With r2SCAN+rVV10, we obtain for tetragonal Si3Ge(112) [diamond structure (110)] deposited on cubic PbSe(110) a work per unit area to separate the interface into two free surfaces of 1.17 J/m² and a shortest nearest-neighbour distance across the interface of 2.29 Å.